With r²SCAN, we obtain for La3YCu2 (Pmc21, No. 26) a reflectance (450 nm) of 57 %, a reflectance (550 nm) of 64 %, a reflectance (633 nm) of 63 % and a reflectance (650 nm) of 63 %.
With HSE06 + spin-orbit coupling, we obtain for holes in the valence band of NaMgAs (P4/nmm, No. 129) a highest power factor over relaxation time (300 K) of 17 ×10¹⁰ W/(m K² s), a highest power factor over relaxation time (600 K) of 41 ×10¹⁰ W/(m K² s) and a highest power factor over relaxation time (900 K) of 60 ×10¹⁰ W/(m K² s).
With HSE06, we obtain for ordered CuIn0.5Ga0.5SeTe (C2, No. 5) a shortest distance between two atoms of 2.456 Å.
Calculations on TiFeNi14 (P4/mmm, No. 123) with r2SCAN + spin-orbit coupling yield a spin magnetisation of 0.75 T.
Calculations on Hf4Zr (I4/m) with PBEsol (remark: without LO-TO splitting) yield a highest zone-center phonon of 145 cm-1.
Calculations on C replacing N in alpha-phosphorus(V) nitride (C2/c, No. 15) (site 8f at 0.14 0.36 0.9) with DD-RSH-CAM yield a transition level above valence band (+1/0) of 0.15 eV, a transition level below conduction band (+1/0) of 6.27 eV, a transition level above valence band (0/-1) of 2.41 eV and a transition level below conduction band (0/-1) of 4.01 eV.
Calculations on Pr replacing La in LaPdSbO6 (P312, No. 149) (in equilibrium with the phases into which the crystal would decompose) with r2SCAN with HSE06 band edges yield a formation energy with Fermi level at valence band top (charge 0) of 0.09 eV.
Calculations on Ag2SiTe3 (Cc, No. 9) with r2SCAN+rVV10 yield a distance to the next valence band of 0.07 eV.
With r2SCAN+rVV10, we obtain for La5RhTe4 (I4/mmm, No. 139) a mean interband ε2 from 800 to 2500 nm of 14.
With r²SCAN, we obtain for CdZn5S6 (R3, No. 146) (+4.5% uniaxial strain along [11-20], other dimensions held) a hole mass (harmonic mean over directions) of 0.486 m_e, an energy relative to the unstrained cell of 14.08 meV/atom and a uniaxial stress, positive in tension of 4.951 GPa.
Calculations on conduction electrons in gallium orthoniobate (C2/m, No. 12) with r2SCAN + spin-orbit coupling yield a Seebeck coefficient at 900 K (doping 1e+18 per cm³) of -786 μV/K, a Seebeck coefficient at 900 K (doping 1e+19 per cm³) of -588 μV/K, a Seebeck coefficient at 900 K (doping 1e+20 per cm³) of -390 μV/K and a Seebeck coefficient at 900 K (doping 1e+21 per cm³) of -197 μV/K.
Calculations on the (001) face of YPdSn (Pnma, No. 62) (top layer Y, then PdSn) with r²SCAN yield an outer atoms move out from slab middle (Y) of -0.40 Å.
Calculations on Fe4Al2C (I41/amd, No. 141) with r²SCAN yield a formation energy of -0.07 eV/atom.
With r2SCAN+rVV10, we obtain for Rb3AgI2 (I4/mmm, No. 139) a distance to the next valence band of 1.95 eV.
Calculations on ordered MoTe1.5Se0.5 (P63/mmc, No. 194) (temperature: 300) with derived from AMSET without the carriers' screening of phonons (r2SCAN's bands fitted to HSE06's, with spin-orbit coupling), and from the phonons' Boltzmann equation (r2SCAN+rVV10) yield a peak figure of merit with electrons at 900 K for the lattice scaled from 300 K of 0.76.
With r²SCAN, we obtain for AgRuO3 (Pmmm) a mean Bader charge (Ag) of 0.82 e, a mean Bader charge (Ru) of 1.99 e and a mean Bader charge (O) of -0.93 e.
With r2SCAN+rVV10, we obtain for Pnma HfSi(210) grown on Pmc21 AlGaN2(100) [wurtzite (11-20)] a shortest distance across of 2.14 Å and an interface dipole of 0.00771 eV.
Calculations on a Ge-on-Na antisite defect in Na8GeAs4 (Fd-3m, No. 227) (site 48f at 0.4 0.12 0.12) with r2SCAN with HSE06 band edges yield a transition level above valence band (+1/0) of 0.69 eV and a transition level below conduction band (+1/0) of 0.02 eV.
With r2SCAN+rVV10, we obtain for the (0001) surface of CdCl2 (P-3m1) a surface energy of 0.10 J/m2.
With r²SCAN, we obtain for Rh5CuZn6 (Immm, No. 71) an absorption of a small sphere in water (400 to 700 nm) of 19 μm²/μm³ and an absorption of a small sphere in water (700 to 1350 nm) of 6.5 μm²/μm³.
With r2SCAN with HSE06 band edges, we obtain for a vacant Bi site in tetragonal scheelite bismuth orthovanadate (I41/a, No. 88) (in the growth that favours it most) (remark: further charges may be stable) a formation energy with Fermi level in mid gap of 1.78 eV.
Calculations on Ca2Cu2Sn3 (Cmcm, No. 63) with r²SCAN yield a unscreened plasma energy of free electrons of 3.80 eV, a least unscreened plasma energy over polarisations of 2.63 eV, a lowest plasmon of 13.16 eV, a sunlight absorbed by an opaque piece of 48 %, a daylight through a 10 nm film of 22 % and a width of hyperbolic range of 0.00 eV.
With MGGAC, we obtain for ZrCo2Sb2 (P-3m1, No. 164) a density of states within about 0.2 eV of the Fermi level of 0.671 states/eV per atom.
Calculations on NbMoRhPt (Pmmm, No. 47) with r²SCAN yield an interband ε2 (0.5 eV) of 43, an interband ε2 (0.75 eV) of 31, an interband ε2 (1 eV) of 35, an interband ε2 (1.25 eV) of 38, an interband ε2 (1.5 eV) of 39 and an interband ε2 (2 eV) of 41.